DFT results

Compound & Symmetry & Case & Method & Result \\
\hline
monoclinic CaP$_2$N$_4$ & Cc, no. 9 & T = 600 K & r²SCAN & cubic forces at classical thermal displacements percent of harmonic 16; four phonon percent of heat carrying phonons scattering 13; tunnelling percent of conductivity 16 \\
tetragonal Zn$_3$MgS$_4$ & I-42m, no. 121 & T = 600 K & r²SCAN & lattice thermal conductivity within one 100 nm grain (a) 4.0 W/(m K); lattice thermal conductivity within one 100 nm grain (b) 4.0 W/(m K); lattice thermal conductivity within one 100 nm grain (c) 3.8 W/(m K) \\
triclinic Al$_2$ZnTe$_2$Se$_2$ & P1, no. 1 & - & r2SCAN and r2SCAN+rVV10 & highest polar longitudinal frequency 375 cm-1 \\
tetragonal Ga$_{10}$CuLa$_2$ & I4/mmm, no. 139 & - & r²SCAN & states at the Fermi level per eV per atom of its element (La 5d) 0.27; states at the Fermi level per eV per atom of its element (La 4f) 0.13; states at the Fermi level per eV per atom of its element (Cu 3d) 0.047; states at the Fermi level per eV per atom of its element (Ga 4s) 0.044; states at the Fermi level per eV per atom of its element (Ga 4p) 0.14 \\